r²SCAN+U predicts that ErVF6 (Fm-3m) has a local magnetic moment on V excluding 4f moments of 1.55 μ_B.
r2SCAN meta-GGA predicts that SmCoAsO (P4/nmm) has a local magnetic moment on Co excluding 4f moments of 0.62 μ_B.